Calculated properties

* RbZr2(AsO4)3 (space group No. 167): r2SCAN cell volume V (hexagonal axes, 108 atoms) 1783 Å³, volume per atom 16.51 Å³
* GaAlN2 (space group P3m1): PBE+D3 cell volume V 44.12 Å³, number of formula units Z 1
* ScTcSi (space group No. 62): r2SCAN cell volume V (Z = 4) 191.8 Å³
* Gd2Ni2Al (space group No. 71): r2SCAN cell volume V 189.3 Å³, number of formula units Z 2